DFT results

compound  symmetry  functional  net moment per formula unit [μB]
orthorhombic HgTl4TeSe2  Ibam, No. 72  r2SCAN+rVV10  0.00
tetragonal Lu-Ni-Sn compound Lu12Ni2Sn3  I4/mmm, No. 139  DFT-PBE  0.00
rhombohedral CsBiF6 (cesium bismuth fluoride)  R-3, No. 148  DFT-PBE  0.00
orthorhombic Hf-Ti-Al compound HfTi4Al  Cmmm, No. 65  DFT-r2SCAN  0.00